DFT results

We ran r2SCAN meta-GGA on tetragonal Pd$_2$Si (palladium silicide) [#139] and found that its energy above hull (E$_{hull}$) is 61 meV atom⁻¹, its cohesive energy is 4.91 eV per atom, its DOS at E$_F$ is 0.36 per eV per atom, its bare linear specific-heat coefficient γ$_b$ is 2.52 mJ/(mol K²) and its D$_{calc}$ is 8.71 g/cm3. When Pd2Si (P-62m) is measured, the Sommerfeld coefficient is 1.659 mJ/(mol K²) (low-temperature specific heat). When Pd2Si (hexagonal, large cell, P-62m) is measured, the density is 9.46 g/cm³. We ran r2SCAN meta-GGA on orthorhombic titanium nitride (Ti$_4$N) [#65] and found that its energy above hull (E$_{hull}$) is 32 meV atom⁻¹, its cohesive energy is 5.55 eV per atom, its DOS at E$_F$ is 0.51 per eV per atom, its bare linear specific-heat coefficient γ$_b$ is 6.05 mJ/(mol K²) and its D$_{calc}$ is 4.68 g/cm3. When monoclinic intermetallic La$_8$CuIn$_2$ [#12] is calculated with r2SCAN meta-GGA, the energy above hull (E$_{hull}$) is 20 meV atom⁻¹, the cohesive energy is 3.95 eV per atom, the DOS at E$_F$ is 0.79 per eV per atom, the bare linear specific-heat coefficient γ$_b$ is 20.5 mJ/(mol K²) and the D$_{calc}$ is 6.66 g/cm3. When orthorhombic titanium tantalum niobium boride (TiTa$_2$NbB$_4$) [#25] is calculated with r2SCAN meta-GGA, the energy above hull (E$_{hull}$) is 0.0 meV atom⁻¹, the cohesive energy is 7.37 eV per atom, the DOS at E$_F$ is 0.23 per eV per atom, the bare linear specific-heat coefficient γ$_b$ is 4.40 mJ/(mol K²), the D$_{calc}$ is 10.22 g/cm3 and the formation energy per atom including spin-orbit coupling is -0.897 eV per atom. We ran r2SCAN+rVV10 on monoclinic thallium chromium tin selenide (Tl$_3$CrSn$_2$Se$_6$) [#12] and found that its energy above hull (E$_{hull}$) is 20 meV atom⁻¹, its cohesive energy is 3.37 eV per atom, its DOS at E$_F$ is 0.32 per eV per atom, its bare linear specific-heat coefficient γ$_b$ is 9.0 mJ/(mol K²), its D$_{calc}$ is 7.36 g/cm3 and its formation energy per atom including spin-orbit coupling is -0.510 eV per atom. When cubic intermetallic ZrCu$_3$ [#225] is calculated with r2SCAN meta-GGA, the energy above hull (E$_{hull}$) is 88 meV atom⁻¹, the cohesive energy is 4.43 eV per atom, the DOS at E$_F$ is 0.68 per eV per atom, the bare linear specific-heat coefficient γ$_b$ is 6.40 mJ/(mol K²) and the D$_{calc}$ is 8.24 g/cm3. We ran r2SCAN meta-GGA on tetragonal intermetallic Pd$_{10}$Au$_{11}$Sn$_3$ [#99] and found that its energy above hull (E$_{hull}$) is 27 meV atom⁻¹, its cohesive energy is 3.92 eV per atom, its DOS at E$_F$ is 0.21 per eV per atom, its bare linear specific-heat coefficient γ$_b$ is 12.2 mJ/(mol K²), its D$_{calc}$ is 14.85 g/cm3 and its formation energy per atom including spin-orbit coupling is -0.238 eV per atom. When rhombohedral intermetallic Ba$_2$Pd$_3$In [#166] is calculated with r2SCAN meta-GGA, the energy above hull (E$_{hull}$) is 75 meV atom⁻¹, the cohesive energy is 3.72 eV per atom, the DOS at E$_F$ is 0.64 per eV per atom, the bare linear specific-heat coefficient γ$_b$ is 9.00 mJ/(mol K²) and the D$_{calc}$ is 8.28 g/cm3.